Calculated properties

Within r2SCAN, Cu5 La1 Mg1 (space group Pnma) is found to have an E_form of -0.2 eV per atom.

arsenolite (As4O6) was studied in r2SCAN+rVV10, where its E_form equals -1.3 eV per atom. Experimentally, As4O6 (Fd-3m) has a formation enthalpy of -1313.9 kJ/mol (cubic, 298 K).

Cu32 Ga15 Sc16 Si1 (space group Im-3m) was studied in r2SCAN, where its E_form equals -0.4 eV per atom.

Within RPA@r2SCAN, Ba1 H1 Li1 O1 (space group P4/nmm) is found to have an E_form of -1.7 eV per atom.